We ran r²SCAN+rVV10 on SrCa2P (R-3m) and found that its local magnetic moment on Sr is 0.09 μB, its local magnetic moment on Ca is 0.04 μB and its local magnetic moment on P is 0.06 μB.
We ran r2SCAN meta-GGA on Mn3NiAl4 (No. 47) and found that its total magnetic moment per atom is 0.00 μB/atom.
We ran r2SCAN meta-GGA on TaIr3In2 (P4/mmm) and found that its ηQ(Ta) is 0.00, its EFG Vzz (In) is -4.28 ×10²¹ V/m² and its ηQ(In) is 0.00.
We ran HSE06 hybrid DFT on Ta2WO8 (No. 8) and found that its calculated band gap is 3.20 eV.
When the In2AsP (001)/LaB6 interface is calculated with r²SCAN with HSE06 band edges (remark: this method failed its lab check), the barrier height ΦBn is -0.26 eV and the barrier height ΦBp is 1.01 eV.
We ran r2SCAN meta-GGA on Hf2MoC3 (P-3m1) and found that its real part of the dielectric function at 633 nm is 1.7 and its ε″(633 nm) is 14.
When Y6RhBr10 (No. 2) is calculated with r²SCAN+rVV10, the local magnetic moment on Rh is -0.06 μB.
When Dy4O5Se (No. 164) is calculated with r2SCAN meta-GGA (remark: 4f moments left out), the total magnetic moment per atom is 0.00 μB/atom.
We ran DFT (PBEsol) on Rh2PtCuAl4 (No. 166) and found that its minimum optical phonon frequency ω_min at the Γ point (imaginary modes negative) is 81.52 cm-1.
When Sr2Cu3Ga2 (C2/m) is calculated with r2SCAN meta-GGA, the modulus of the gallium nuclear quadrupole coupling e²Qq/h is 12.4 MHz and the Ga NQR frequency ν_NQR (highest line) is 6.55 MHz.
When AlGe8Sb (No. 44) is calculated with r²SCAN+rVV10, the shear modulus is 48 GPa and the Young's modulus is 116 GPa.
When Y2Ti2Si3 (C2/c) is calculated with r2SCAN meta-GGA, the total magnetic moment per atom is 0.25 μB/atom.